HSE06+D3 run on SnSiO3 (R-3) finished: theoretical minimum direct band gap = 3.78 eV, mass density = 5.04 g/cm^3, signed distance to the hull of all other phases (positive above) = 46 meV/atom